DFT results

Task: estimate the r2SCAN+rVV10 result for As3NbOSr3 (Pnma).
Answer: mean electron mass 0.97 electron masses

Q: What does r2SCAN meta-GGA give for CaAg (Cmcm)?
A: The interband ε2 (0.5 eV) is 37, the interband ε2 (0.75 eV) is 46, the interband ε2 (1 eV) is 24, the interband ε2 (1.25 eV) is 16, the interband ε2 (1.5 eV) is 13 and the interband ε2 (2 eV) is 8.6.